## PtSbP in P213
r²SCAN results
electron effective mass m*: 0.22 m₀